| formula | symmetry | functional | remark | result |
|---|---|---|---|---|
| SiTe | P63mc | optB86b-vdW | - | cell volume V 205.1 Å³; number of atoms in the cell 8 |
| MgTe$_{6}$Zn$_{5}$ | P3m1 | optB86b-vdW | - | unit cell volume 355.0 Å³; number of atoms in the cell 12; volume per atom 29.58 Å³ |
| SrSn2O5 | P42/mnm | r2SCAN | - | volume of the conventional unit cell (Z = 2) 251.4 Å³ |
| As$_{2}$Ga$_{3}$Sb | P3m1 | rSCAN | - | conventional cell volume (Z = 1) 149.0 Å³ |
| Hf$_{2}$NiPt$_{5}$ | Pbam | r2SCAN | - | volume of the unit cell 249.1 Å³; number of formula units Z 2 |
| COsTa$_{2}$ | P6$_{3}$/mmc | r2SCAN | - | unit-cell volume 110.4 Å³; number of atoms in the cell 8 |
| CHf$_{2}$ | P-3m1 | r2SCAN | - | unit-cell volume 49.41 Å³; number of formula units Z 1 |
| MoS$_{6}$Y$_{3}$ | R-3 | PBEsol | not the ground state | conventional cell volume (hexagonal axes, Z = 6) 1279 Å³ |
| Mg$_{2}$Pd$_{5}$Zn$_{3}$ | Cmmm | r2SCAN | - | unit cell volume (20 atoms) 290.0 Å³ |
| anatase O$_{2}$Ti | I4$_{1}$/amd | SCAN | - | unit cell volume 136.7 Å³; number of formula units Z 4; volume per atom 11.39 Å³ |
| B$_{3}$Co$_{6}$GeHf$_{3}$Si$_{2}$ | Fmm2 | PBEsol | doubtful: it relaxed to a cell whose proportions differ from the given one's by over 8% | conventional cell volume 692.9 Å³; number of atoms in the cell 60; volume per atom 11.55 Å³ |
| CCdN$_{2}$ | R-3m | HSE06 | - | cell volume V (hexagonal axes, Z = 3) 159.9 Å³ |